Calculated properties

r²SCAN predicts that VMnAl (I4mm) has a bulk modulus B$_0$ of 103 GPa.